1. SnAu2BaSe4 (space group C2221): r2SCAN and r2SCAN+rVV10 static dielectric constant 13.1